formula  symmetry  theory  result
(As4S5)(S8)3  P1  r2SCAN+rVV10  unit-cell volume 913.8 Å³; number of atoms in the cell 33; volume per atom 27.69 Å³
Sr₄Mg₃  #139  SevenNet-0 (machine-learned potential)  unit cell volume 564.8 Å³; number of formula units Z 2
Ga2SiTe  I-42d  r2SCAN+rVV10  unit cell volume (Z = 4) 407.8 Å³
ordered Hg₀.₅Cd₀.₅Se  #156  PBE  unit cell volume (4 atoms) 123.9 Å³; volume per atom 30.97 Å³